{"compound": "CaY2Au6", "space_group": "P6/mmm", "method": "r2SCAN meta-GGA", "unit cell volume (9 atoms) [Å³]": 197.3}
{"compound": "Li2SrSiO4", "space_group": "I-42m", "method": "r2SCAN meta-GGA", "unit cell volume [Å³]": 177.8, "number of formula units Z": 2}
{"compound": "CaAs2O6", "space_group": "C2/c", "method": "r2SCAN meta-GGA", "unit cell volume [Å³]": 542.2, "number of atoms in the cell": 36}
{"compound": "FePb2", "space_group": "P4_2/mnm", "method": "HSE06 hybrid DFT", "remark": "not the ground state; doubtful: the cell isn't fully relaxed", "unit cell volume [Å³]": 163.4, "number of formula units Z": 2, "volume per atom [Å³]": 27.24}
{"compound": "BaSr3Cu2O6", "space_group": "C2", "method": "MACE-MPA-0 (machine-learned potential)", "unit cell volume [Å³]": 375.0, "number of formula units Z": 2}
{"compound": "ZrTa5B4", "space_group": "Amm2", "method": "GGA-PBE", "unit cell volume [Å³]": 261.2, "number of atoms in the cell": 20}
{"compound": "Sc3La", "space_group": "Fm-3m", "method": "vdW-DF-cx", "unit cell volume [Å³]": 421.3, "number of atoms in the cell": 16, "volume per atom [Å³]": 26.33}
{"compound": "SnGeO4", "space_group": "Pmn2_1", "method": "GGA-PBEsol", "unit cell volume [Å³]": 129.5, "number of formula units Z": 2}
{"compound": "Bi2Ir2O7", "space_group": "Imma", "method": "r2SCAN meta-GGA", "unit cell volume [Å³]": 551.8, "number of formula units Z": 4}
{"compound": "LaPt2B2C", "space_group": "I4/mmm", "method": "r2SCAN meta-GGA", "unit cell volume (12 atoms) [Å³]": 162.0, "volume per atom [Å³]": 13.50}
{"compound": "CaMgAg", "space_group": "C2/m", "method": "r2SCAN meta-GGA", "unit cell volume (12 atoms) [Å³]": 305.4}
{"compound": "PbSnSSe", "space_group": "R3m", "method": "DFT-LDA", "unit cell volume (hexagonal axes) [Å³]": 608.8, "number of atoms in the cell": 24, "volume per atom [Å³]": 25.36}
{"compound": "CoPtNi2GeSi", "space_group": "P4mm", "method": "DFT-LDA", "unit cell volume (6 atoms) [Å³]": 71.88}
{"compound": "ordered Cd0.25Mg0.75O", "space_group": "R-3m", "method": "r2SCAN meta-GGA", "unit cell volume (hexagonal axes) [Å³]": 245.5, "number of atoms in the cell": 24}
{"compound": "Mg4SnSb", "space_group": "P4/mmm", "method": "r2SCAN meta-GGA", "unit cell volume [Å³]": 157.3, "number of formula units Z": 1}
{"compound": "Cu2UF6", "space_group": "P321", "method": "HSE06 hybrid DFT", "unit cell volume [Å³]": 116.9, "number of atoms in the cell": 9, "volume per atom [Å³]": 12.99}
{"compound": "Se", "space_group": "P2_1", "method": "HSE06+D3(BJ)", "unit cell volume [Å³]": 104.0, "number of atoms in the cell": 4, "volume per atom [Å³]": 25.99}
{"compound": "NaAuC2", "space_group": "P4/mmm", "method": "PET-OMat-S (machine-learned potential)", "unit cell volume [Å³]": 75.71, "number of formula units Z": 1, "volume per atom [Å³]": 18.93}
{"compound": "LaN3O6", "space_group": "R3m", "method": "MACE-MPA-0 (machine-learned potential)", "remark": "doubtful: it relaxed to a cell whose proportions differ from the given one's by over 8%", "unit cell volume (hexagonal axes) [Å³]": 422.3, "number of atoms in the cell": 30}
{"compound": "LiBF4", "space_group": "F222", "method": "r2SCAN meta-GGA", "unit cell volume (72 atoms) [Å³]": 1184, "volume per atom [Å³]": 16.45}
{"compound": "cubic LiZnSb", "method": "r2SCAN meta-GGA", "unit cell volume (Z = 4) [Å³]": 244.6, "volume per atom [Å³]": 20.38}
{"compound": "NbO2", "space_group": "I41/amd", "method": "GGA-PBEsol", "unit cell volume [Å³]": 139.5, "number of atoms in the cell": 12, "volume per atom [Å³]": 11.62}
{"compound": "Ta", "space_group": "Im-3m", "method": "r2SCAN meta-GGA", "unit cell volume (2 atoms) [Å³]": 36.22, "volume per atom [Å³]": 18.11}
{"compound": "Hf3SnO8", "space_group": "P-4m2", "method": "GGA-PBE", "unit cell volume (12 atoms) [Å³]": 137.2}